First-principles data

## alpha-cristobalite GeO2
DFT-PBEsol results
conventional cell volume (12 atoms): 178.2 Å³

## Ti3NbC3H in R3m
DFT (r2SCAN) results
conventional cell volume (hexagonal axes): 248.6 Å³
number of formula units Z: 3

## InGaSb2 in P3m1
DFT (LDA) results
conventional cell volume (4 atoms): 123.0 Å³

## sodium lutetium telluride NaLuTe2 in P63/mmc
MACE-MPA-0 (machine-learned potential) results
conventional cell volume: 254.1 Å³
number of atoms in the cell: 8
volume per atom: 31.76 Å³